{"compound": "Ca2Hg2Zn3S7", "space_group": "Cm, no. 8", "method": "optB88-vdW", "remark": "doubtful: it includes the strain energy of another functional's geometry", "E_f [eV/atom]": -1.14}
{"compound": "CuAlGeS4", "space_group": "I-4, no. 82", "system": "p-type conduction", "method": "HSE06 + spin-orbit coupling", "thermoelectric power (TEP) at 900 K with doping of 1e+18 per cubic centimetre [μV K⁻¹]": 833, "thermoelectric power (TEP) at 900 K with doping of 1e+19 per cubic centimetre [μV K⁻¹]": 634, "thermoelectric power (TEP) at 900 K with doping of 1e+20 per cubic centimetre [μV K⁻¹]": 436, "thermoelectric power (TEP) at 900 K with doping of 1e+21 per cubic centimetre [μV K⁻¹]": 241}
{"compound": "Ba2CuZn", "space_group": "Amm2, no. 38", "method": "DFT-r2SCAN", "electric field gradient Vzz at Cu [×10²¹ V/m²]": -3.16, "Cu quadrupolar asymmetry parameter ηQ": 0.93, "magnitude of e²qQ/h at the Cu site [MHz]": 16.8, "highest ν_NQR(Cu) [MHz]": 9.56, "electric field gradient Vzz at Zn [×10²¹ V/m²]": 4.03, "Zn quadrupolar asymmetry parameter ηQ": 0.99}
{"compound": "Pb3Si2B6O16", "space_group": "P-1, no. 2", "method": "DFT-HSE06", "calculated band-gap energy [eV]": 5.29}
{"compound": "Y5ScAs6", "space_group": "C2/m", "method": "DFT-r2SCAN", "electric field gradient Vzz at Sc [×10²¹ V/m²]": -0.01}
{"compound": "Mg2FeRuP2", "space_group": "Ibam, no. 72", "method": "DFT-r2SCAN", "Fe 3d contribution to N(EF) in states per eV per Fe atom": 0.85, "Ru 4d contribution to N(EF) in states per eV per Ru atom": 0.74, "P 3p contribution to N(EF) in states per eV per P atom": 0.27}
{"compound": "BaAgCuF6", "space_group": "P312, no. 149", "method": "DFT-r2SCAN", "μ0M [T]": 0.16}
{"compound": "Fe2Co3Pd3", "space_group": "P3m1, no. 156", "method": "HISS", "net spin moment [μ_B/atom]": 1.71}